Calculated properties

Calculations on Mg6RhAg5 (Immm, #71) with isotropic Eliashberg theory in r2SCAN yield a superconducting critical temperature Tc (isotropic Migdal–Eliashberg, r2SCAN, with any spin–orbit coupling correction) of 0.0 K.